Computed values

We ran r²SCAN on InAlBi₂ in Pmn2₁ (remark: doubtful: it includes the strain energy of another functional's geometry) and found that its energy relative to the I-42d order is 4.452 meV/atom.
When Ti2Pd2GaSb in Pmm2 is calculated with PET-OMat-S (machine-learned potential), the energy relative to the I-42d order is 12.16 meV/atom.